DFT results

Formula, Space group, System, Functional, Result
θ-CuAl₂, I4/mcm, (110) facet, RPBE, DFT-RPBE adsorption energy E_ads of N -0.58 eV
tetragonal Ni₂₃OsSi₈, P4/mmm, (111) facet, RPBE, DFT-RPBE adsorption energy E_ads of N -0.37 eV; DFT-RPBE adsorption energy E_ads of O 0.03 eV; ΔE_N* − ΔE_O* (RPBE) -0.40 eV
U, Cmcm, -, RPBE, DFT-RPBE adsorption energy E_ads of N -1.77 eV